DFT results

r2SCAN with HSE06 band edges run on VIr3–β-Ga2O3(100) interface (remark: this method failed its lab check) finished: Φ_Bn = 1.05 eV, Φ_Bp = 3.14 eV